Computed values

With r2SCAN+rVV10, we obtain for orthorhombic Sr3AsN (Pnma) a rms displacement along one axis at 0 K (Sr) of 0.046 Å, a rms displacement along one axis at 0 K (As) of 0.049 Å and a rms displacement along one axis at 0 K (N) of 0.062 Å.

Calculations on monoclinic C5H6OS (P21/c) with r2SCAN+rVV10 yield an energy above hull of 238 meV/atom, a cohesive energy of 4.61 eV/atom and a density of 1.45 g/cm³.